Ag2CdSiSe2S2 [Pc] by HSE06 => calculated smallest direct gap 2.26 eV
CsTlVCl6 [C2] by HSE06 => calculated smallest direct gap 1.72 eV, calculated fundamental gap including spin–orbit effects 1.69 eV